KNaYScSe4 (P2/m) by DFT-PBEsol => volume 26 Å³/atom
B4 Fe1 Gd2 Ir1 (P2₁/m, No. 11) by r2SCAN+rVV10 => volume 12 Å³/atom
Al5 As5 In1 Sb1 (Pmm2, No. 25) by MACE-MPA-0 (machine-learned potential) => volume 25 Å³/atom
thallium bismuth telluride (R3̄m, No. 166) by rVV10 => volume 37 Å³/atom